DFT results

When CdZnHgSe3 (Cc) (ε = +2% along [010], all other strain components zero) is calculated with TPSSh, the calculated smallest direct gap is 0.890 eV.
When TlKI2 (R-3m) is calculated with DFT-HSE06, the energy of formation is -1.2 eV/atom.
When Na2SiTeO6 (R3) is calculated with DFT-r2SCAN, the distance to the next valence band is 0.01 eV.
We ran DFT-HSE06 on RhO5P (C2/c) and found that its calculated band gap is 0.0 eV.
We ran DFT (LDA) on Y4CGa2 (I4/mmm) and found that its calculated band gap is 0.0 eV.
When MnLi6S4 (P4_2/nmc) is calculated with DFT-r2SCAN, the largest spin moment within a sphere is 4.20 μB.
When MnOF (Pmn2_1) is calculated with r²SCAN+U, the lead of the best altermagnetic order over the best other is -145.5 meV per magnetic atom.
When AgRbB2Cl8 (R-3) is calculated with r²SCAN+rVV10, the energy above hull is 8 meV/atom, the cohesive energy is 3.56 eV/atom and the density is 3.01 g/cm³.
When PdCdCsF6 (Imma) is calculated with r²SCAN shifted to the HSE06 gap, the calculated onset above band gap is 0.25 eV, the onset of direct absorption at 10 per μm is 2.84 eV, the direct absorption at 589 nm is 0.00 per μm and the efficiency of an ideal solar cell 0.5 μm thick by direct absorption is 9.5 %.
When Sc2GeAt2 (R-3m) is calculated with OFR2 (remark: doubtful: the gap is so narrow that the bands may be crossed or inverted), the calculated smallest direct gap is 0.831 eV.
We ran r²SCAN and PBEsol+U on Mn2GeTe2F2 (P-4m2) (remark: has imaginary modes) and found that its electronic permittivity is 16.1, its refractive index is 4.01, its birefringence is 1.170, its reflectance below the gap is 0.361, its electronic polarisability is 28.2 Å³ per formula unit and its highest polar longitudinal frequency is 353 cm-1.
We ran r²SCAN+rVV10 on the (2 0 -1) facet of BiTeSe4 (P2/m) and found that its work function is 4.9 eV.
When ZrTi3V8 (Cm) is calculated with DFT-r2SCAN, the plasma frequency is 1.27 eV, the rms Fermi velocity is 0.78 ×10⁵ m/s, the resistivity times mean free path is 25.9 ×10⁻¹⁶ Ω m², the lowest plasma frequency is 1.06 eV, the highest plasma frequency is 1.60 eV and the resistivity times mean free path along best axis is 17.7 ×10⁻¹⁶ Ω m².
We ran HSE06+BSE on AcCsSe2 (R-3m) and found that its refractive index at 589 nm with excitons is 2.473.
We ran DFT-r2SCAN on BaBiO5As (C2/m) and found that its energy above hull is 30 meV/atom, its cohesive energy is 4.65 eV/atom, its density is 6.54 g/cm³ and its formation energy with spin-orbit coupling is -1.918 eV/atom.
We ran DFT-r2SCAN on Sr2Pd3ZnSn4 (P-4m2) and found that its states at the Fermi level is 0.41 per eV per atom.